First-principles data

Compound & Space group & Theory & Plasma frequency [eV] & Fermi-surface rms of the electron group velocity [×10⁶ m/s] & Logarithmic average phonon frequency ω$_{log}$ [meV] & Coupling-weighted RMS phonon energy [meV] & Product λ⟨ω²⟩ of electron-phonon coupling strength and mean-square phonon energy [meV²] & Phonon energy at which the cumulative electron-phonon coupling λ(ω) reaches half its total [meV] \\
\hline
TiIrGa & P-62m, #189 & PBEsol+SOC & 1.6 & 0.21 & 17 & 21 & 87 & 18 \\